r²SCAN predicts that the barium thorium fluoride BaThF₆ (space group P-1) has a mean atomic volume of 16.2 A^3/atom.
GGA-PBEsol predicts that Li₆H₅F (space group C2/m) has a mean atomic volume of 7.9 A^3/atom.
r²SCAN+U predicts that KFeHBP₂O₉ (space group P-1) has a mean atomic volume of 11.4 A^3/atom.
AM05 gives the lead magnesium sulfide PbMgS₂ (space group P3m1) (pressure: 8 GPa) a mean atomic volume of 24.6 A^3/atom.